DFT results

Crystal  Symmetry  Theory  Result
trigonal Mg4Ta2O9  P321  SevenNet-l3i5 (machine-learned potential)  conventional cell volume (30 atoms) 345.1 Å³
trigonal BCN  P3m1  HSE06 hybrid DFT  unit cell volume (Z = 4) 69.12 Å³
orthorhombic MgZn3O4  Amm2  rigid-ion Morse (force field)  volume of the unit cell 196.1 Å³; number of atoms in the cell 16
tetragonal Sc2IrPt  P4/mmm  r2SCAN meta-GGA  volume of the conventional unit cell (4 atoms) 68.52 Å³; volume per atom 17.13 Å³
trigonal CaPdTeO6  P312  r2SCAN meta-GGA  unit cell volume (Z = 1) 116.5 Å³
tetragonal Ti3PdIn2  P4/mmm  r2SCAN meta-GGA  cell volume 108.2 Å³; number of formula units Z 1
orthorhombic ZrO2  Pnma  rigid-ion Morse (force field)  volume of the conventional unit cell (Z = 4) 264.6 Å³; volume per atom 22.05 Å³
Cs3H2Br  P-3m1  r2SCAN meta-GGA  unit cell volume 227.5 Å³; number of formula units Z 1
tetragonal NbV2Al  I4/mmm  r2SCAN+rVV10  cell volume (Z = 4) 239.7 Å³; volume per atom 14.98 Å³
hexagonal ZrSiC2  P63mc  GGA-PBEsol  cell volume V 105.4 Å³; number of atoms in the cell 8; volume per atom 13.18 Å³
tetragonal Ta3Pb  P4/mmm  GGA-PBEsol  unit cell volume 75.65 Å³; number of formula units Z 1
hexagonal GaS  -  DFT-LDA  unit cell volume (Z = 4) 166.9 Å³; volume per atom 20.87 Å³
Zr3Au2Cd  P4/mmm  PET-OMat-S (machine-learned potential)  conventional cell volume 123.0 Å³; number of formula units Z 1; volume per atom 20.50 Å³
orthorhombic YIr2B2  Fddd  GGA-PBEsol  conventional cell volume 573.8 Å³; number of formula units Z 8; volume per atom 14.35 Å³
orthorhombic NbPt  Pmma  r2SCAN meta-GGA  volume of the unit cell (Z = 2) 65.04 Å³
rhombohedral Na2GeWSe6  R3  PET-OMat-S (machine-learned potential)  volume of the conventional unit cell (hexagonal axes) 804.1 Å³; number of formula units Z 3